First-principles data

crystal; symmetry; method; result
ordered Mg0.25Cd0.75O; Cmmm; SOGGA; "volume of the conventional unit cell (16 atoms) 194.1 Å³; volume per atom 12.13 Å³"
NiMnS2; R-3m; DFT-PBEsol; "unit cell volume (hexagonal axes) 172.8 Å³; number of formula units Z 3"
In2BAlSb4; P1; DFT-PBEsol; "unit cell volume 229.3 Å³; number of formula units Z 1; volume per atom 28.66 Å³"
Al2W3Nb2Ta; C2; optB88-vdW; "volume of the conventional unit cell 266.0 Å³; number of formula units Z 2"
Ru; Fm-3m; SCAN; cell volume (4 atoms) 53.92 Å³
NiAg; P-6m2; EAM (force field); "unit cell volume 29.08 Å³; number of formula units Z 1"
MgSiO3; C2/m; rigid-ion Morse (force field); "unit cell volume (20 atoms) 189.9 Å³; volume per atom 9.497 Å³"
Fe7Nb4Ge6; Im-3m; DFT-PBEsol; "volume of the conventional unit cell 446.1 Å³; number of formula units Z 2; volume per atom 13.12 Å³"
Ti3Ta2Ru5; P2/m; DFT-PBEsol; "unit-cell volume 146.6 Å³; number of atoms in the cell 10"
LiCl; P63mc; PET-OMat-S (machine-learned potential); "unit cell volume (4 atoms) 83.57 Å³; volume per atom 20.89 Å³"
Ti2PdGe2; P4/mbm; DFT-r2SCAN; volume of the unit cell (10 atoms) 157.1 Å³
NbZrHf4C2N4; Amm2; DFT-PBEsol; "conventional cell volume 277.3 Å³; number of formula units Z 2"